Calculated properties

AsPdSe (space group P2_13, #198), (100) surface by r2SCAN → r2SCAN E_ads(H2S, molecular) -0.27 eV